{"compound": "Ga5Sn2", "space_group": "C2/m", "method": "r²SCAN", "mean Bader charge (Ga) [e]": -0.04, "mean Bader charge (Sn) [e]": 0.11}
{"compound": "HgIn2O4", "space_group": "Fd-3m", "method": "r2SCAN+rVV10", "bulk modulus [GPa]": 147}
{"compound": "Ca6CuSb2", "space_group": "P-62m", "method": "r2SCAN+rVV10", "unscreened plasma energy of free electrons [eV]": 1.63, "least unscreened plasma energy over polarisations [eV]": 0.44, "lowest plasmon [eV]": 11.57, "plasmonic quality −ε1/ε2 at 633 nm": 0.32, "sunlight absorbed by an opaque piece [%]": 56, "daylight through a 10 nm film [%]": 64}
{"compound": "LiCu2F6", "space_group": "P321", "method": "r²SCAN", "density of states within about 0.2 eV of the Fermi level [states/eV per atom]": 0.246, "spin polarisation near the Fermi level [%]": -100, "largest spin moment on one atom [μB]": 1.013}
{"compound": "Ag2Al2Te3Se", "space_group": "C2", "system": "valence-band holes", "method": "r2SCAN + SOC", "Seebeck coefficient at 600 K (doping 1e+18 per cm³) [μV/K]": 578, "Seebeck coefficient at 600 K (doping 1e+19 per cm³) [μV/K]": 384, "Seebeck coefficient at 600 K (doping 1e+20 per cm³) [μV/K]": 216, "Seebeck coefficient at 600 K (doping 1e+21 per cm³) [μV/K]": 101}
{"compound": "CaLa4Ga5", "space_group": "P4/mmm", "method": "r²SCAN", "elastic constant (C11) [GPa]": 72.7, "elastic constant (C12) [GPa]": 36.4, "elastic constant (C13) [GPa]": 45.9, "elastic constant (C33) [GPa]": 68.9, "elastic constant (C44) [GPa]": 38.6, "elastic constant (C66) [GPa]": 45.9}
{"compound": "(010)-oriented IrPtGe2 surface", "space_group": "P21/m", "system": "5.5 Å film", "method": "r2SCAN+SOC", "remark": "doubtful: it includes the strain energy of another functional's geometry", "surface energy [J/m²]": 1.60}
{"compound": "Na2BaPtH8", "space_group": "P-3m1", "method": "r²SCAN", "formation energy [eV per atom]": -0.45}